Computed values

| compound | symmetry | case | method | remark | result |
|---|---|---|---|---|---|
| SnAl2GaLa2 | P-6m2 | ordered, space group P-6m2, 62% unlike pairs | r²SCAN | - | density ρ 5.596 g cm⁻³; mean NN distance 2.810 Å; a-axis length 8.900 Å; c 9.000 Å |
| amorphous Hf89Y11 oxide | - | - | r²SCAN+rVV10 | a learned potential made the glass | harmonic c_V at 500 K 0.329 J/(g K); harmonic c_V at 600 K 0.340 J/(g K) |
| V4Ti4N7 | I4/mmm | double counting: following, bands: pbesol, kelvin: 600 | PBEsol+DMFT at 600 K, paramagnetic | - | paramagnetic DMFT band gap 0.0 eV |
| TiHf3S5Se3 | Cm | free-standing 2D crystal, 1 monolayer | HSE06+D3(BJ) | doubtful: it includes the strain energy of another functional's geometry | E_form -1.49 eV per atom |
| PbNa4Si2Se6 | C2 | - | r²SCAN+rVV10 | - | conduction-band effective mass along a 0.42 m_e; electron effective mass along b 0.47 m_e; conduction-band effective mass normal to the (001) plane 1.8 m_e |
| PbRbCs2Br5 | Immm | - | r²SCAN+rVV10 shifted to the HSE06 gap | - | refractive index along the a axis at 589 nm 1.95; refractive index n along [010] at λ = 589 nm 1.82; refractive index at 589 nm for light polarized along c 1.84 |
| Ni4SrBaGe2 | P-6m2 | - | r²SCAN | - | partial DOS of Ba 5d states at E_F per eV and Ba atom 0.54; partial DOS of Sr 4d states at E_F per eV and Sr atom 0.31; partial DOS of Ni 3d states at E_F per eV and Ni atom 0.67; partial DOS of Ge 4s states at E_F per eV and Ge atom 0.024; partial DOS of Ge 4p states at E_F per eV and Ge atom 0.44 |
| GeRuSi | Pnma | - | GGA-PBEsol | - | E_form -0.33 eV per atom |
| Ag2H2F5 | Immm | (010) surface, 4.8 Å film | HSE06 | - | D(E) averaged from about 0.2 eV below to about 0.2 eV above E_F 0.307 states/eV per atom |
| AlGaAg2Se4 | I-4 | antisite Ag on the Ga sublattice (Ag_Ga) | HSE06 | further charges may be stable | trap level E_t − E_v (−/0) 0.56 eV; trap depth E_c − E_t (−/0) 1.32 eV; trap level E_t − E_v (2−/−) 1.08 eV; trap depth E_c − E_t (2−/−) 0.80 eV |
| Ti4Fe2Ba2O13 | C2/m | - | r²SCAN | - | T_MF 465 K; Weiss temperature θ_W -465 K |
| Ba3Ga3TaSi2O14 | P321 | at 300 K | r²SCAN | - | median MFP of heat-carrying phonons 47 nm; median v_g of heat-carrying phonons 2.6 km/s; τ_median of heat-conducting phonons 14 ps |
| In4SrBa2O9 | R32 | - | GGA-PBEsol | - | V/N 15.1 Å³ per atom |
| In2Pt2CdMg | P-4m2 | - | GGA-PBEsol | - | E_form -0.46 eV per atom |
| La5SbBi4 | I4/m | uniaxially strained by +1% along [001] | r²SCAN | - | average Poisson strain -0.110 % |
| IrRh2CoLa8 | P2/m | - | r²SCAN | - | E_form -0.45 eV per atom |